LDA gives SnTh2ON (I-4m2) a cell volume V (Z = 2) of 207.1 Å³ and a volume per atom of 20.71 Å³.
optB88-vdW gives GaCuNiPd (I-4m2) a cell volume V (Z = 2) of 104.6 Å³.
r²SCAN+rVV10 predicts that Be2MgN2 (Pnma) has a cell volume V (20 atoms) of 151.6 Å³.
r²SCAN0 predicts that cubic Sc2O3 (Ia-3) has a cell volume V (Z = 16) of 940.8 Å³.
AM05 predicts that Au2ScBa (P4/mmm) has a cell volume V of 94.73 Å³ and a number of formula units Z of 1.
r²SCAN predicts that palladium(II) hexafluoropalladate(IV) (PdF3) (R-3c) has a cell volume V (hexagonal axes, Z = 6) of 317.6 Å³.
PET-OMAD-S (machine-learned potential) gives TiZr2HfO8 (Cmm2) a cell volume V (24 atoms) of 288.0 Å³.
GGA-PBEsol gives Zr5Hf2C3N4 (R3m) a cell volume V (hexagonal axes, 42 atoms) of 507.7 Å³.
GGA-PBEsol predicts that MoNb2TaAs4 (P1) has a cell volume V of 134.1 Å³ and a number of formula units Z of 1.
r²SCAN+rVV10 predicts that Sn2MgSb2 (Cmc21) has a cell volume V (Z = 4) of 569.4 Å³.
r²SCAN predicts that Sr3YFe4Sn12 (Pm-3n) has a cell volume V (Z = 2) of 956.4 Å³.
GGA-PBE gives RuAl (R-3m) a cell volume V (hexagonal axes) of 81.92 Å³, a number of atoms in the cell of 6 and a volume per atom of 13.65 Å³.
GGA-PBEsol gives GaYN2 (P3m1) a cell volume V (4 atoms) of 58.43 Å³.
r²SCAN predicts that zinc-blende GeSi has a cell volume V of 170.5 Å³ and a number of formula units Z of 4.
r²SCAN predicts that PdGdSi (Pmmn) has a cell volume V (Z = 8) of 459.1 Å³.
r²SCAN gives Al4CuPt (P4/mmm) a cell volume V of 98.94 Å³, a number of formula units Z of 1 and a volume per atom of 16.49 Å³.
PET-OMat-S (machine-learned potential) predicts that Co3PdGeSi3 (R3) has a cell volume V (hexagonal axes, 24 atoms) of 290.6 Å³ and a volume per atom of 12.11 Å³.
r²SCAN+U predicts that WFeMn2O6 (P1) has a cell volume V of 113.3 Å³, a number of atoms in the cell of 10 and a volume per atom of 11.33 Å³.
GGA-PBEsol gives ScInO3 (P63/mmc) a cell volume V of 127.1 Å³, a number of atoms in the cell of 10 and a volume per atom of 12.71 Å³.
r²SCAN gives Pb3Sn2S3Se2 (I4mm) a cell volume V (20 atoms) of 546.9 Å³ and a volume per atom of 27.34 Å³.
GGA-PBEsol predicts that potassium trichloride (KCl3) (P-1) has a cell volume V of 255.7 Å³ and a number of atoms in the cell of 8.
HSE gives Ca2S5O (C2) a cell volume V (16 atoms) of 350.1 Å³.
GGA-PBEsol predicts that alpha-quartz silicon(IV) oxide has a cell volume V (Z = 3) of 115.7 Å³.
GGA-PBEsol predicts that AlBNAs (R3m) has a cell volume V (hexagonal axes) of 148.6 Å³ and a number of formula units Z of 3.